DFT results

| crystal | functional | remark | out-of-plane electronic dielectric constant of the film |
|---|---|---|---|
| cubic VN(100) with a perovskite LaLuO3(100) overlayer | r²SCAN+rVV10 | this method missed its lab check | 4.44 |
| cubic VN(100) with a tetragonal MgF2(110) overlayer | r²SCAN+rVV10 | this method missed its lab check | 1.96 |